Computed values

DFT-r2SCAN run on CdMg5O6 (C2/m, #12) finished: energy of the self-trapped hole level above the valence band maximum = 1.29 eV, self-trapped hole (STH) binding energy = 0.39 eV
DFT-r2SCAN run on spinel Al5MgNO7 (R3m, #160) finished: energy of the self-trapped hole level above the valence band maximum = 2.25 eV, self-trapped hole (STH) binding energy = 0.883 eV